ZrTaCoSi2 [I-4m2, No. 119]; r2SCAN meta-GGA; unit cell volume (10 atoms): 158.6 Å³
KP3 [P1, No. 1]; LAK; cell volume V (24 atoms): 682.3 Å³; volume per atom: 28.43 Å³
MgV2H6 [R-3m]; GGA-PBE; unit cell volume (hexagonal axes): 180.9 Å³; number of atoms in the cell: 27
IrSi3 [P6_3mc, No. 186]; r2SCAN0; unit cell volume: 120.1 Å³; number of atoms in the cell: 8; volume per atom: 15.01 Å³
TiAuZn2 [Fm-3m, No. 225]; rSCAN; unit cell volume (Z = 4): 241.9 Å³
PtAu2 [C2/m]; EAM (force field); cell volume V: 207.0 Å³; number of formula units Z: 4
YCoAl2 [Cmcm]; r2SCAN meta-GGA; unit cell volume (Z = 4): 282.2 Å³
LaOs2RhB2 [Cmmm, No. 65]; r2SCAN meta-GGA; volume of the unit cell: 165.1 Å³; number of formula units Z: 2
GaAlNP [Pmm2, No. 25]; GGA-PBE; unit-cell volume (4 atoms): 62.13 Å³; volume per atom: 15.53 Å³
BaMg2Ag3 [P6/mmm, No. 191]; r2SCAN meta-GGA; volume of the unit cell (6 atoms): 144.0 Å³
Pd2GeAl [C222]; SevenNet-l3i5 (machine-learned potential); unit cell volume (8 atoms): 125.8 Å³
Zr3N [R-3c, No. 167]; r2SCAN meta-GGA; conventional cell volume (hexagonal axes): 438.0 Å³; number of atoms in the cell: 24